α-Al2O3 (space group R-3c), N on O's site next to Y on Al's site by r2SCAN (remark: the host may rearrange around N_O–Y_Al(+3)) -> pair binding energy for N_{O}[3+] + Y_{Al}[0] ⇌ (N_{O}–Y_{Al})[3+] (energy released on pairing) 0.86 eV
trigonal Sm2O2(CN2) (space group No. 164) by r2SCAN -> Sm root mean square displacement (1D RMSD) at 298 K 0.071 angstrom, C root mean square displacement (1D RMSD) at 298 K 0.087 angstrom, O root mean square displacement (1D RMSD) at 298 K 0.082 angstrom, N root mean square displacement (1D RMSD) at 298 K 0.103 angstrom
BaSrZnTeO6 (space group F-43m) by r2SCAN -> magnetic moment per atom 0.00 μB/atom
rhombohedral PbCd5S6 (space group No. 146) by PBEsol -> average high-frequency dielectric constant 6.445, directionally averaged long-wavelength refractive index 2.539
tetragonal YSc2SnC (space group No. 123) by PBEsol -> density of states within about 0.2 eV of the Fermi energy 0.481 states/eV per atom, GH 78.32 GPa, modulus of elasticity (Hill average) 186.6 GPa, C11 221.4 GPa, C12 52.47 GPa, C13 34.68 GPa
verneite (Na2Ca3Al2F14) by r2SCAN -> highest LO frequency of the IR-active modes 685 1/cm
La3Y5O12 (space group P1) by r2SCAN -> elastic modulus c45 8.5 GPa, elastic modulus c46 0.2 GPa, elastic modulus c56 0.2 GPa
monoclinic NaScSTe (space group No. 9) by PBEsol (remark: doubtful: it relaxed to a cell whose proportions differ from the given one's by over 8%; without LO-TO splitting) -> ω_max(Γ) 313 1/cm